Simulation summary

compound  symmetry  theory  result
O6SrTiY2  R32, no. 155  MACE-MPA-0 (machine-learned potential)  conventional cell volume (hexagonal axes) 461.8 Å³; number of formula units Z 3
La4Mg3Ni2  P2/m, no. 10  DFT-r2SCAN  volume of the unit cell 243.7 Å³; number of atoms in the cell 9
AgZnZr2  P4/mmm, no. 123  rev-vdW-DF2  unit cell volume (4 atoms) 75.55 Å³
CaSe3Sn2  Immm, no. 71  rMS-RPBEl  volume of the unit cell (Z = 2) 333.5 Å³
CdCu4MgO6  Pmm2, no. 25  SevenNet-0 (machine-learned potential)  conventional cell volume 136.8 Å³; number of atoms in the cell 12
silver telluride (Ag2Te)  P212121, no. 19  r2SCAN+rVV10  volume of the conventional unit cell 273.5 Å³; number of atoms in the cell 12; volume per atom 22.79 Å³
orthorhombic cadmium titanate  Pnma, no. 62  DFT-PBEsol  volume of the unit cell (20 atoms) 218.8 Å³
Cl6IrMgRb  P312, no. 149  SevenNet-l3i5 (machine-learned potential)  unit cell volume (Z = 1) 258.7 Å³
AuFe4Mo  F-43m, no. 216  EAM (force field)  cell volume V 316.5 Å³; number of atoms in the cell 24; volume per atom 13.19 Å³
GePt3  P4/mbm, no. 127  DFT-PBE  conventional cell volume 125.1 Å³; number of atoms in the cell 8
BGaInSb3  Cm, no. 8  DFT-PBEsol  cell volume V 314.4 Å³; number of formula units Z 2
Pb4Mg2S3Se3  C2/m  DFT-r2SCAN  volume of the unit cell (24 atoms) 604.6 Å³; volume per atom 25.19 Å³
TiPtO4  C2/m  rev-vdW-DF2  cell volume V (12 atoms) 142.6 Å³
NaSnF5  C2/c  DFT-r2SCAN  volume of the unit cell (28 atoms) 430.6 Å³
HfPtSi  F-43m  DFT-PBE  unit cell volume 227.8 Å³; number of formula units Z 4
TlInCuCl2Br2  Cmcm  WC  cell volume (28 atoms) 717.9 Å³